r2SCAN+rVV10 gives monoclinic K2CeS3 (No. 12) a hole mass (at 6° from a) of 3.6 m_e, a hole mass (along b) of 5.0 m_e and a hole mass (at 6° from the normal to the ab plane) of 10 m_e.